First-principles data

Suzuki-type Na6CdCl8, magnesium atom occupying a sodium lattice site (Mg_Na) / HSE06 hybrid DFT (remark: further charges may be stable) / transition level above valence band (+1/-1) 4.85 eV / transition level below conduction band (+1/-1) 0.75 eV
Mg5CdO6 (C2/m), N on O's site, site 4i at 0.24 0 0.77 / HSE06 hybrid DFT / transition level above valence band (+1/0) 0.75 eV / transition level below conduction band (+1/0) 3.81 eV / transition level above valence band (0/-1) 1.74 eV / transition level below conduction band (0/-1) 2.82 eV
Hg4BeSe5 (I-4), Se vacancy, site 2c at 0 0.5 0.25 / HSE06 hybrid DFT (remark: further charges may be stable) / transition level above valence band (+2/+1) 0.62 eV / transition level below conduction band (+2/+1) 0.00 eV / transition level above valence band (+1/0) 0.62 eV / transition level below conduction band (+1/0) 0.00 eV
zinc-blende gallium phosphide, phosphorus vacancy next to the gallium vacancy (V_P–V_Ga) / HSE06 hybrid DFT / transition level above valence band (-2/-3) 2.01 eV / transition level below conduction band (-2/-3) 0.23 eV